Calculated properties

With PET-OMAD-S+D3(BJ) (machine-learned potential), we obtain for Na₃Ca₃Sb₂Bi (#189) a conventional cell volume of 241.2 Å³, a number of formula units Z of 1 and a volume per atom of 26.80 Å³.

With HSE06, we obtain for Ta₂Ru₄ZnSn (#166) a unit cell volume (hexagonal axes) of 361.2 Å³ and a number of formula units Z of 3.

Calculations on AlSI (#29) with r2SCAN yield a unit cell volume of 390.8 Å³ and a number of formula units Z of 4.

With PBE+D3(BJ), we obtain for BiAs₃SeTe₅ (#8) a volume of the unit cell (20 atoms) of 559.7 Å³.

Calculations on LaGaTeS (Pm) with PBEsol yield a volume of the unit cell of 200.1 Å³, a number of formula units Z of 2 and a volume per atom of 25.02 Å³.

Calculations on Zr₅Hg₂In (#139) with r2SCAN yield a cell volume of 348.8 Å³ and a number of atoms in the cell of 16.

Calculations on VCr₇ (#139) with PBEsol yield a volume of the conventional unit cell (16 atoms) of 181.2 Å³ and a volume per atom of 11.33 Å³.

Calculations on LuAlO₃ (#167) with r2SCAN yield a volume of the unit cell (hexagonal axes) of 296.1 Å³ and a number of atoms in the cell of 30.

With PBE+D3(BJ), we obtain for wurtzite BN a unit-cell volume of 23.60 Å³, a number of formula units Z of 2 and a volume per atom of 5.901 Å³.

Calculations on Pb₂TiSi₂O₈ (#100) with r2SCAN yield a unit-cell volume (Z = 2) of 369.5 Å³ and a volume per atom of 14.21 Å³.

With PBEsol, we obtain for Sc₃Sn (#194) a cell volume (8 atoms) of 176.0 Å³.

With r2SCAN+rVV10, we obtain for RuAl₂ (#139) a volume of the unit cell of 81.97 Å³ and a number of atoms in the cell of 6.